rVV10 gives NaInTe2 (No. 140) a unit cell volume of 514.2 Å³ and a number of formula units Z of 4.
r²SCAN predicts that Mg3RuO6 (No. 148) has a unit cell volume (hexagonal axes, 60 atoms) of 640.8 Å³ and a volume per atom of 10.68 Å³.
r²SCAN predicts that TiTaMoCo (No. 216) has a unit cell volume (Z = 4) of 236.5 Å³.
MACE-MPA-0 (machine-learned potential) gives layered perovskite distrontium ruthenate a unit cell volume of 196.8 Å³ and a number of atoms in the cell of 14.